DFT results

Hg3Li (P6_3/mmc)
functional: DFT-PBEsol
cell volume V: 161.7 Å³
number of atoms in the cell: 8

ZnIr3Ru2 (P4/mmm)
functional: r2SCAN+SOC
cell volume V: 83.30 Å³
number of formula units Z: 1

Ba3Zn8Al3 (Immm)
functional: DFT-r2SCAN
cell volume V: 630.0 Å³
number of formula units Z: 2

SnCdBeGeP4 (I-4)
functional: DFT-r2SCAN
cell volume V: 340.3 Å³
number of formula units Z: 2